Computed values

We ran r²SCAN on Pd2GaAl [Fm-3m] and found that its net moment per formula unit is 0.00 μB.